Formula & Symmetry & Case & Theory & Remark & Result & measured \\
\hline
V$_3$MoSe$_8$ & #6 & - & r2SCAN+rVV10 & - & mean atoms-in-molecules (AIM) charge on V 1.35 e; mean atoms-in-molecules (AIM) charge on Mo 1.10 e; mean atoms-in-molecules (AIM) charge on Se -0.64 e & - \\
BiNi$_2$Te$_3$ & #166 & - & r2SCAN+rVV10 & - & Bi 6s PDOS per atom integrated over occupied states 1.9; E$_F$-referenced center of mass of the occupied Bi 6s partial DOS -11.06 eV; Bi 6p PDOS per atom integrated over occupied states 3.1; E$_F$-referenced center of mass of the occupied Bi 6p partial DOS -2.83 eV; Ni 3d PDOS per atom integrated over occupied states 8.8; E$_F$-referenced center of mass of the occupied Ni 3d partial DOS -2.57 eV & - \\
In$_2$S$_3$ & #9 & - & HSE06+D3 & - & E$_f$ -0.7 eV/atom & In2S3 (I41/amd): formation enthalpy -355.6 kJ/mol, or -0.7371 eV/atom (298 K) \\
Ba2AlTaO6 & Fm-3m & - & DFT-LDA & - & hole effective mass (harmonic mean over directions) 1.144 mₑ & - \\
CaPtO3 & Cmcm & holes & HSE06 + SOC & - & maximum power factor divided by relaxation time at 300 K 26 ×10¹⁰ W/(m K² s); maximum power factor divided by relaxation time at 600 K 39 ×10¹⁰ W/(m K² s); maximum power factor divided by relaxation time at 900 K 41 ×10¹⁰ W/(m K² s) & - \\
AlSb & - & carriers: holes, per-atom: 0.05 & r2SCAN meta-GGA & - & r2SCAN superconducting transition temperature at a doping of 0.05 holes per atom 0.0 K; superconducting critical temperature T$_c$ at a hole doping of 0.05 per atom (anisotropic theory, r2SCAN) 0.0 K; λ (r2SCAN, 0.05 holes/atom) 0.25; Allen–Dynes log-average phonon frequency (0.05 holes/atom, r2SCAN) 16.3 meV & - \\
La$_4$PtAl & #11 & - & r2SCAN meta-GGA & - & principal component of the electric field gradient at the aluminum site 0.64 ×10²¹ V/m²; η$_Q$(Al) 0.62; magnitude of C$_Q$(Al) 2.28 MHz; frequency of the uppermost Al NQR line 0.643 MHz & - \\
C9H11BrN2O3 & P-1 & - & r2SCAN+rVV10 & - & second-order elastic constant C$_{24}$ -1.3 GPa; second-order elastic constant C$_{25}$ -0.6 GPa; second-order elastic constant C$_{26}$ 1.6 GPa; second-order elastic constant C$_{34}$ -0.8 GPa; second-order elastic constant C$_{35}$ 0.0 GPa; second-order elastic constant C$_{36}$ 1.4 GPa & - \\
BaSrTi2O6 & I4mm & electrons & r2SCAN + SOC & - & Seebeck coefficient at 600 K and a carrier concentration of 1e+18 cm⁻³ -622 μV/K; Seebeck coefficient at 600 K and a carrier concentration of 1e+19 cm⁻³ -424 μV/K; Seebeck coefficient at 600 K and a carrier concentration of 1e+20 cm⁻³ -233 μV/K; Seebeck coefficient at 600 K and a carrier concentration of 1e+21 cm⁻³ -86 μV/K & - \\
CaMg2Ag & P4/nmm & - & r2SCAN meta-GGA & - & principal component of the electric field gradient at the calcium site 1.56 ×10²¹ V/m²; η$_Q$(Ca) 0.00; magnitude of C$_Q$(Ca) 1.54 MHz; frequency of the uppermost Ca NQR line 0.330 MHz; principal component of the electric field gradient at the silver site -5.63 ×10²¹ V/m²; η$_Q$(Ag) 0.00 & - \\
La$_9$Mn$_2$Sn$_3$ & #164 & - & PET-OMat-S (machine-learned potential) & - & bulk modulus 39 GPa & - \\
Cu$_2$HgSSnTe$_3$ & Cm, no. 8 & - & r2SCAN+rVV10 & - & per-axis rms displacement of Cu atoms from equilibrium at 298 K 0.143 Å; per-axis rms displacement of Hg atoms from equilibrium at 298 K 0.159 Å; per-axis rms displacement of Sn atoms from equilibrium at 298 K 0.114 Å; per-axis rms displacement of Te atoms from equilibrium at 298 K 0.117 Å; per-axis rms displacement of S atoms from equilibrium at 298 K 0.117 Å & - \\
Sr$_3$Mn$_2$O$_8$ & #166 & - & r2SCAN+U & - & VB1–VB2 splitting in the spin channel of the VBM 0.01 eV & - \\
LaWO$_5$ & #1 & - & r2SCAN+rVV10 & - & net spin moment 0.0 μB/atom & - \\
Na$_2$CoAlO$_4$ & #7 & - & r2SCAN meta-GGA & - & atomic volume 13 A^3/atom & - \\
LaScNi2Ga2 & P-3m1 & - & r2SCAN meta-GGA & - & second-order elastic constant C$_{11}$ 164 GPa; second-order elastic constant C$_{12}$ 91.5 GPa; second-order elastic constant C$_{13}$ 58.0 GPa; second-order elastic constant C$_{33}$ 120 GPa; second-order elastic constant C$_{44}$ 5.7 GPa; second-order elastic constant C$_{14}$ 5.0 GPa & - \\
ordered AgIn$_{0.5}$Ga$_{0.5}$Te$_2$ & #82 & hole carriers & r2SCAN + SOC & The undoped crystal's own electrons and holes change the coefficient by 10 μV/K or more up to 10¹⁸ per cm³ at 600 K and up to 10¹⁹ at 900 K, and the second set's often at heavier doping and lower temperature too. Those values hang on the gap, and on giving electrons and holes the same relaxation time. r2SCAN usually makes a gap too narrow. HSE06 gives these bands a gap of 0.93 eV & Seebeck coefficient at 300 K and a carrier concentration of 1e+18 cm⁻³ 412 μV/K; Seebeck coefficient at 300 K and a carrier concentration of 1e+19 cm⁻³ 234 μV/K; Seebeck coefficient at 300 K and a carrier concentration of 1e+20 cm⁻³ 102 μV/K; Seebeck coefficient at 300 K and a carrier concentration of 1e+21 cm⁻³ 32 μV/K & - \\
ordered Mg$_{0.125}$Zn$_{0.875}$Se & #5 & - & r2SCAN meta-GGA & - & mass density 4.99 g/cc; E$_{hull}$ (compound itself excluded from the hull) 6 meV per atom; E$_{coh}$ 2.93 eV/atom & - \\
Ca$_2$BiSbO$_6$ & #148 & - & DFT (PBEsol) & - & E$_f$ -2.1 eV/atom & - \\
amorphous aluminum tantalum hafnium oxide (Ta/(Al+Ta+Hf) = 0.21, Hf/(Al+Ta+Hf) = 0.13) & - & - & r2SCAN+rVV10 & a learned potential made the glass; this method failed its lab check; its conductivities tend to be low & vibrational thermal conductivity at 600 K in the Allen–Feldman model 1.21 W/m-K & - \\
NaSbP$_2$S$_6$ & #4 & conduction electrons & HSE06 + SOC & - & Seebeck coefficient at 600 K and a carrier concentration of 1e+18 cm⁻³ -681 μV/K; Seebeck coefficient at 600 K and a carrier concentration of 1e+19 cm⁻³ -483 μV/K; Seebeck coefficient at 600 K and a carrier concentration of 1e+20 cm⁻³ -287 μV/K; Seebeck coefficient at 600 K and a carrier concentration of 1e+21 cm⁻³ -102 μV/K & - \\
BaBON & #14 & (100) facet & r2SCAN meta-GGA & about 0.6 eV less on a face of like energy & surface ionization potential (semilocal DFT) 3.98 eV; surface electron affinity at the semilocal level 0.81 eV & - \\
PbHfO$_3$/KTa$_{0.25}$Nb$_{0.75}$O$_3$ interface on PbHfO$_3$(001) & - & - & a dielectric-dependent hybrid + SOC & this method failed a lab check: barrier for electrons & band offset CBM(KTa$_{0.25}$Nb$_{0.75}$O$_3$) − CBM(PbHfO$_3$) -1.119 eV & - \\
FePt2 & C2/m & - & r2SCAN meta-GGA & - & mass density 17 g/cc & - \\